Simulation summary

At the r²SCAN+rVV10 with HSE06 band edges level, a dysprosium substitutional on silver in AgIn2SbTe2 [No. 36] (defect formation energy minimized over growth conditions) (remark: further charges may be stable) shows a formation energy (EF = Eg/2) of 1.87 eV.